First-principles data

[r²SCAN] Sc2Ru3Zn in R-3m: logarithmic derivative of the magnetic moment with respect to volume = 2.27, bulk modulus = 163 GPa